{"compound": "ErSH", "space_group": "P-6m2", "method": "DFT-PBEsol", "D_calc [g/cm^3]": 7.844, "mean nearest-neighbour distance [Å]": 2.342, "a-axis lattice constant [Å]": 3.668, "cell parameter along the c axis [Å]": 3.641, "avg. NN distance at the Er site (3 neighbors) [Å]": 2.117}
{"compound": "RbTaI6", "space_group": "R-3", "method": "r2SCAN+rVV10", "D_calc [g/cm^3]": 5.32, "signed distance to the hull of all other phases (positive above) [meV/atom]": 16, "crystal binding energy relative to isolated atoms [eV atom⁻¹]": 3.06}
{"compound": "HfZr8Nb7C16", "space_group": "P-1", "method": "DFT (r2SCAN)", "D_calc [g/cm^3]": 7.47, "signed distance to the hull of all other phases (positive above) [meV/atom]": 0, "crystal binding energy relative to isolated atoms [eV atom⁻¹]": 7.71, "density of states at the Fermi energy [per eV per atom]": 0.28}
{"compound": "bismuth oxychloride (BiOCl)", "space_group": "R-3m", "observed": "BiOCl (P4/nmm): density = 7.72 g/cm³ (288 K)", "method": "r2SCAN+rVV10", "D_calc [g/cm^3]": 6.80, "signed distance to the hull of all other phases (positive above) [meV/atom]": 168, "crystal binding energy relative to isolated atoms [eV atom⁻¹]": 3.57}
{"compound": "ordered Ta0.4Nb0.6Re", "space_group": "P4/mmm", "method": "DFT (r2SCAN)", "D_calc [g/cm^3]": 16.10, "signed distance to the hull of all other phases (positive above) [meV/atom]": 1, "crystal binding energy relative to isolated atoms [eV atom⁻¹]": 7.71, "density of states at the Fermi energy [per eV per atom]": 0.22}
{"compound": "amorphous Ge55Ti45 oxide", "method": "r2SCAN+rVV10", "remark": "a learned potential made the glass", "material density [g/cm^3]": 3.830, "elastic modulus [GPa]": 69.395, "⟨CN_cation⟩": 4.650, "bond length averaged over all bonds [Å]": 1.832, "energy of formation ΔEf [eV atom⁻¹]": -2.401}
{"compound": "non-crystalline In0.48Zn0.26Zr0.26O1.5", "method": "r2SCAN+rVV10", "remark": "a learned potential made the glass", "material density [g/cm^3]": 6.108, "elastic modulus [GPa]": 109.444, "⟨CN_cation⟩": 5.415, "bond length averaged over all bonds [Å]": 2.111, "energy of formation ΔEf [eV atom⁻¹]": -2.281}
{"compound": "Ti3Ta2C4", "space_group": "C2/m", "method": "DFT (r2SCAN)", "D_calc [g/cm^3]": 8.78, "signed distance to the hull of all other phases (positive above) [meV/atom]": 8, "crystal binding energy relative to isolated atoms [eV atom⁻¹]": 7.63, "density of states at the Fermi energy [per eV per atom]": 0.26}
{"compound": "Si3S7", "space_group": "P-3m1", "method": "r2SCAN+rVV10", "D_calc [g/cm^3]": 1.75, "signed distance to the hull of all other phases (positive above) [meV/atom]": 91, "crystal binding energy relative to isolated atoms [eV atom⁻¹]": 4.19}
{"compound": "In2SnSe", "space_group": "I-42d", "method": "DFT (r2SCAN)", "D_calc [g/cm^3]": 5.35, "signed distance to the hull of all other phases (positive above) [meV/atom]": 35, "crystal binding energy relative to isolated atoms [eV atom⁻¹]": 2.96, "density of states at the Fermi energy [per eV per atom]": 0.00}
{"compound": "BiO2", "space_group": "C2/c", "method": "DFT (r2SCAN)", "D_calc [g/cm^3]": 9.34, "signed distance to the hull of all other phases (positive above) [meV/atom]": -1, "crystal binding energy relative to isolated atoms [eV atom⁻¹]": 3.75}
{"compound": "InP", "space_group": "P42/mnm", "observed": "InP (F-43m): density = 4.79 g/cm³ (300 K)", "method": "DFT (r2SCAN)", "D_calc [g/cm^3]": 4.459, "mean nearest-neighbour distance [Å]": 2.537, "a-axis lattice constant [Å]": 7.202, "cell parameter along the c axis [Å]": 4.187, "average distance d_avg from In to the 4 nearest atoms [Å]": 2.562}
{"compound": "GeSi2Se6", "space_group": "P-31m", "method": "r2SCAN+rVV10", "D_calc [g/cm^3]": 5.02, "signed distance to the hull of all other phases (positive above) [meV/atom]": 119, "crystal binding energy relative to isolated atoms [eV atom⁻¹]": 3.64}
{"compound": "non-crystalline Al0.61Si0.25B0.14O1.625", "method": "r2SCAN+rVV10", "remark": "a learned potential made the glass", "material density [g/cm^3]": 2.72}
{"compound": "non-crystalline Hf0.53Si0.47O2", "method": "r2SCAN+rVV10", "remark": "a learned potential made the glass", "material density [g/cm^3]": 5.896, "elastic modulus [GPa]": 101.541, "⟨CN_cation⟩": 5.172, "bond length averaged over all bonds [Å]": 1.926, "energy of formation ΔEf [eV atom⁻¹]": -3.325}
{"compound": "TlBiO2", "space_group": "Cm", "method": "rev-vdW-DF2", "D_calc [g/cm^3]": 9.88, "signed distance to the hull of all other phases (positive above) [meV/atom]": 89}
{"compound": "ZnZr3", "space_group": "Cmcm", "method": "DFT-PBEsol", "D_calc [g/cm^3]": 7.046, "mean nearest-neighbour distance [Å]": 2.857, "a-axis lattice constant [Å]": 6.557, "lattice parameter b [Å]": 9.826, "cell parameter along the c axis [Å]": 4.961, "avg. NN distance at the Zn site (12 neighbors) [Å]": 3.071}
{"compound": "CsInTe2", "space_group": "C2/c", "method": "r2SCAN+rVV10", "D_calc [g/cm^3]": 4.87, "signed distance to the hull of all other phases (positive above) [meV/atom]": -66, "crystal binding energy relative to isolated atoms [eV atom⁻¹]": 3.02}
{"compound": "Ni2Pd6Te", "space_group": "Cmmm", "method": "DFT-PBEsol", "D_calc [g/cm^3]": 10.74, "signed distance to the hull of all other phases (positive above) [meV/atom]": 87, "density of states at the Fermi energy [per eV per atom]": 1.34}
{"compound": "CsCuO(O2)", "space_group": "P2_1/c", "method": "r2SCAN+U", "D_calc [g/cm^3]": 4.17, "signed distance to the hull of all other phases (positive above) [meV/atom]": 126}
{"compound": "ordered Sr0.25Ca0.75Lu2O4", "space_group": "Pmc2_1", "method": "DFT (r2SCAN)", "D_calc [g/cm^3]": 8.28, "signed distance to the hull of all other phases (positive above) [meV/atom]": 26, "crystal binding energy relative to isolated atoms [eV atom⁻¹]": 6.79}
{"compound": "Ba3EuRu2O9", "space_group": "P6_3/mmc", "method": "DFT (r2SCAN)", "D_calc [g/cm^3]": 6.71}
{"compound": "ScHfCo4", "space_group": "F-43m", "method": "DFT (r2SCAN)", "D_calc [g/cm^3]": 9.36}
{"compound": "Sc5CCl8", "space_group": "C2/m", "method": "DFT (r2SCAN)", "D_calc [g/cm^3]": 2.94, "signed distance to the hull of all other phases (positive above) [meV/atom]": 5, "crystal binding energy relative to isolated atoms [eV atom⁻¹]": 4.83, "density of states at the Fermi energy [per eV per atom]": 0.31}